When U5C3S2 (R-3m) is calculated with r2SCAN, the crystal density is 11.90 g/cm3, the atomisation energy per atom is 6.46 eV per atom and the D(EF) is 0.56 per eV per atom. We ran PET-OMat-S+D3(BJ) (machine-learned potential) on tetragonal Ga₂AlBN₄ (P4̄2m) and found that its lowest Γ-point phonon frequency excluding acoustic modes (imaginary reported as negative) is 192.3 cm-1. When IrPtP (F-43m) is calculated with r2SCAN, the volume is 14.8 Å³ per atom. When w-BN is calculated with PBE, the VRH shear modulus G is 382.6 GPa, the E_Hill is 854.2 GPa, the energy relative to zinc blende is 17.40 meV per atom, the Poisson's ratio (Voigt–Reuss–Hill average) is 0.116 and the calculated Vickers hardness (empirical relation) is 57.77 GPa. Measurements on BN (P63mc) find a Knoop hardness of 3400 kgf/mm² (wurtzite). Measurements on BN (cubic (c-BN), F-43m) find a shear modulus of 405 GPa. Measurements on BN (cubic, F-43m) find a Poisson's ratio of 0.15. Measurements on BN (α, P63/mmc) find a Young's modulus of 84.83 GPa (ceramic, 298 K, hot-pressed, parallel to pressing direction). When orthorhombic ZnMn₂F₆ (Pbcn) is calculated with r2SCAN, the net spin moment is 0.00 μ_B/atom. We ran r2SCAN on LaMo2Si2C (P4/mmm) and found that its crystal density is 6.74 g/cm3, its energy above the convex hull of competing phases is -45 meV per atom, its atomisation energy per atom is 5.87 eV per atom and its D(EF) is 0.46 per eV per atom. When a sheet of MgI2 (two layers, turned 180°, I over I) is calculated with PBE+D3(BJ), the interlayer binding energy of the bilayer is 0.140 J m-2. When ZnO (at 8 GPa) is calculated with B3LYP, the theoretical band gap is 3.02 eV. When ZnO (wurtzite, P63mc) at ambient pressure is measured, the band gap is 3.37 eV (bulk). We ran PET-OMAD-S (machine-learned potential) on AlB2-type VB2 (P6/mmm) (at 10 GPa) and found that its elastic modulus C44 is 254.5 GPa, its Poisson's ratio (Voigt–Reuss–Hill average) is 0.168, its longitudinal acoustic velocity (polycrystalline average) is 10.69 km/s, its aggregate shear-wave velocity VS is 6.756 km/s and its Debye characteristic temperature from elastic data is 1136 K. Experimentally, VB2 (P6/mmm) at ambient pressure has a Debye temperature of 693 K (calorimetric, low temperature, acoustic modes only convention, low-temperature heat capacity). We ran r2SCAN on Li3Ga4 (R3m) and found that its volume is 16.0 Å³ per atom. We ran r2SCAN+U on monoclinic MnFeO₃ (C2) and found that its crystal density is 5.19 g/cm3 and its energy above the convex hull of competing phases is 45 meV per atom. In experiments on MnFeO3 (bixbyite, Ia-3), the density is 5.032 g/cm³ (X-ray). When the (100) surface of NdNiC2 (Amm2) is calculated with PET-MAD, on a structure that it relaxed and DFT didn't, the E_ads(H) (MLIP relaxation and energy) is -1.02 eV, the E_ads(C) (MLIP relaxation and energy) is 1.92 eV and the ΔE_ads of CH₃ (ML potential for both geometry optimisation and energy) is -0.84 eV.